Compound & Symmetry & Functional & Remark & Result \\
\hline
CaF$_2$ (110) on top of CdZnTe$_2$ (100) [zincblende (110)] & - & r2SCAN+rVV10 & - & ideal work of separation 0.27 J/m^2; closest atomic contact across the interface 2.26 angstrom; interfacial dipole shift -1.28 eV \\
LaYRhGe & Amm2 & mBEEF & - & mean density of states in a window of roughly ±0.2 eV centred on E$_F$ 0.613 states/eV per atom; mean carrier speed at the Fermi energy 3.290 10⁵ m/s \\
MgTe2F10 & Ibam & r2SCAN+rVV10 & - & mean atoms-in-molecules (AIM) charge on Mg 1.81 e; mean atoms-in-molecules (AIM) charge on Te 2.80 e; mean atoms-in-molecules (AIM) charge on F -0.74 e \\
Sc$_2$BiAs & #194 & r2SCAN & - & 3d-projected electron count per Sc site in the occupied bands 1.8; centre of gravity of the occupied Sc 3d states with respect to the Fermi energy -2.30 eV; 6s-projected electron count per Bi site in the occupied bands 1.7; centre of gravity of the occupied Bi 6s states with respect to the Fermi energy -10.79 eV; 6p-projected electron count per Bi site in the occupied bands 3.9; centre of gravity of the occupied Bi 6p states with respect to the Fermi energy -2.28 eV \\
Cd$_5$PoS$_4$ & #119 & r2SCAN+rVV10 & - & minimum cadmium–sulfur bond distance d$_{min}$ 2.55 angstrom; minimum cadmium–polonium bond distance d$_{min}$ 2.85 angstrom \\
Ni2GeSi & Pmn21 & r2SCAN & - & minimum nickel–silicon bond distance d$_{min}$ 2.26 angstrom; minimum nickel–germanium bond distance d$_{min}$ 2.33 angstrom \\
Ni$_5$Ir$_4$ (301) surface & #139 & r2SCAN & on (301), O next to Ir, H to Ir and Ni & r2SCAN energy of H$_2$O fragments coadsorbed on neighboring sites -0.50 eV \\
NiPd3S4 & P42/m & r2SCAN & - & rms vibrational amplitude of nickel in the c direction at 298 K 0.071 angstrom; u$_{rms}$ of Ni perpendicular to c at 298 K 0.079 angstrom; rms vibrational amplitude of palladium in the c direction at 298 K 0.076 angstrom; u$_{rms}$ of Pd perpendicular to c at 298 K 0.078 angstrom; rms vibrational amplitude of sulfur in the c direction at 298 K 0.073 angstrom; u$_{rms}$ of S perpendicular to c at 298 K 0.077 angstrom \\